Crystal  Symmetry  Method  Result
CdBaGeS₄  Fdd2  r²SCAN+rVV10  E_f -1.2 eV atom⁻¹
Ag₂Sr₄N  I4/mmm  PET-OMat-S (machine-learned potential)  minimum optical phonon frequency ω_min at the Γ point (imaginary modes negative) 52.67 1/cm
BaVO2H  P4/mmm  SOGGA  E_f -2.0 eV atom⁻¹
ZnSn  P-6m2  r2SCAN  volume 22 A^3/atom
PtSrO₃  P6₃mc  r2SCAN  calculated band gap Eg 2.3 eV
NbTa₄Ge₃  I4/mcm  r2SCAN  real part of the dielectric constant at a wavelength of 633 nm 5.1; ε2 at 633 nm 26
ordered LaIn₁.₅Ga₀.₅  Pmm2  r2SCAN  imaginary part of the dielectric constant due to interband transitions at 0.5 eV 11; imaginary part of the dielectric constant due to interband transitions at 0.75 eV 9.2; imaginary part of the dielectric constant due to interband transitions at 1 eV 16; imaginary part of the dielectric constant due to interband transitions at 1.25 eV 28; imaginary part of the dielectric constant due to interband transitions at 1.5 eV 29; imaginary part of the dielectric constant due to interband transitions at 2 eV 15
Bi₂Sr₃BaO  I4mm  HSE06+SOC  conductivity-to-relaxation-time ratio (undoped, a direction, 600 K) 0.0071 ×10¹⁸ per Ω m s; conductivity-to-relaxation-time ratio (undoped, a direction, 900 K) 0.11 ×10¹⁸ per Ω m s; σc/τ (undoped, 600 K) 0.00061 ×10¹⁸ per Ω m s; σc/τ (undoped, 900 K) 0.0097 ×10¹⁸ per Ω m s
Au₄AgPdMg₂  P4/mmm  r2SCAN  average Bader charge of Mg 1.64 e; average Bader charge of Pd -0.38 e; average Bader charge of Ag -0.15 e; average Bader charge of Au -0.68 e
RhGeTe₃  R3̄  r²SCAN+rVV10  G-modulus 20.1 GPa; E 51.1 GPa; Poisson coefficient 0.27; mass density 6.92 g/cc; modulus of hydrostatic compression 27.0 GPa; universal elastic anisotropy (AU) 4.9
NaK₂RbI₄  P2/m  r2SCAN  a-axis lattice constant 8.598 angstrom; b-axis length 4.967 angstrom; lattice parameter c 8.648 angstrom; mass density 3.308 g/cc; average nearest-neighbor distance ⟨dNN⟩ 3.457 angstrom; angle between the a and c axes of the conventional cell 109.3 °
Be₂ZnSe₃  Fdd2  G0W0@r²SCAN (with r²SCAN's spin-orbit coupling added)  calculated minimum direct band gap (G0W0+SOC) 4.02 eV; calculated minimum direct gap minus fundamental gap from G0W0 with spin-orbit coupling 0.00 eV